Task: estimate the r2SCAN result for Tl2MgSiS4 (space group I-42m).
Answer: energy separation between the two highest valence bands 0.37 eV

Q: What does r2SCAN + SOC give for holes in tetragonal Sr2CuGaO3S (space group P4/nmm) (remark: The undoped crystal's own electrons and holes change the coefficient by 10 μV/K or more up to 10¹⁸ per cm³ at 900 K, and the second set's often at heavier doping and lower temperature too. Those values hang on the gap, and on giving electrons and holes the same relaxation time. r2SCAN usually makes a gap too narrow. HSE06 gives these bands a gap of 2.05 eV)?
A: The thermopower at 600 K for a doping level of 1e+18 cm⁻³ is 666 μV/K, the thermopower at 600 K for a doping level of 1e+19 cm⁻³ is 468 μV/K, the thermopower at 600 K for a doping level of 1e+20 cm⁻³ is 270 μV/K and the thermopower at 600 K for a doping level of 1e+21 cm⁻³ is 81 μV/K.

Task: estimate the r2SCAN+rVV10 result for the cubic CaTe(100)/orthorhombic LaOS(201) interface.
Answer: interfacial work of separation 0.663 J/m2, minimum distance across the interface d_min 2.24 Å and interfacial dipole 0.698 eV

Q: What does r2SCAN give for CaPt3 (space group R-3m)?
A: The C_abs/V of a small sphere in water (400–700 nm) is 18 μm²/μm³ and the C_abs/V of a small sphere in water (700–1350 nm) is 3.9 μm²/μm³.

Task: estimate the r2SCAN+rVV10 result for monoclinic CsRaNbS4 (cesium radium niobium sulfide) (space group P21/m).
Answer: V_zz(Cs) 2.83 ×10²¹ V/m², EFG asymmetry (Cs) 0.68, size of the Cs NMR quadrupolar coupling C_Q 0.235 MHz, frequency of the uppermost Cs NQR line 0.048 MHz, V_zz(Ra) -17.9 ×10²¹ V/m² and EFG asymmetry (Ra) 0.59

Q: What does r2SCAN give for monoclinic CeErS3 (cerium erbium sulfide) (space group P21/m)?
A: The total magnetization excluding the 4f moments of erbium is 1 μB per formula unit and the net magnetisation with the 4f moments on Er omitted is 0.10 T.

Task: estimate the r2SCAN result for B on N's site next to interstitial H in h-BN (space group P63/mmc).
Answer: (0/+) defect level above the top of the valence band 0.43 eV and (−/0) defect level above the top of the valence band 2.31 eV

Q: What does r2SCAN+U give for hexagonal Mn3AsO8 (space group P63mc) (remark: has imaginary modes; may be too low, without LO-TO splitting)?
A: The high-frequency edge of the phonon DOS is 701 1/cm.

Task: estimate the LDA result for orthorhombic intermetallic Ni2Cu7Sn3 (space group Imm2).
Answer: DOS within ~0.4 eV of E_F 0.363 states/eV per atom

Task: estimate the r2SCAN result for monoclinic MgZn2Se3 (magnesium zinc selenide) (space group Cc).
Answer: bulk modulus K 59 GPa

Q: What does r2SCAN give for BaMgZn2 (space group R3m) (+1% uniaxial strain along [0001])?
A: The average transverse strain is -0.135 %.

Task: estimate the r2SCAN+rVV10 result for orthorhombic Ba2InTeS5 (space group Cmc21).
Answer: closest Te–S contact distance 2.42 Å, closest In–S contact distance 2.45 Å and closest Ba–S contact distance 3.12 Å